Simulation summary

r2SCAN+rVV10 run on YSiTe3 [P-31m] finished: calculated least direct gap slope with log volume = 1.57 eV, hydrostatic bulk modulus = 20.3 GPa
r2SCAN meta-GGA run on BiTi4S8 [C2] finished: calculated least direct gap slope with log volume = 1.31 eV, log moment slope with log volume = 0.43, hydrostatic bulk modulus = 50.9 GPa
r2SCAN+U run on FeNbF6 [P-1] finished: calculated least direct gap slope with log volume = -0.21 eV, log moment slope with log volume = 0.01, hydrostatic bulk modulus = 10.6 GPa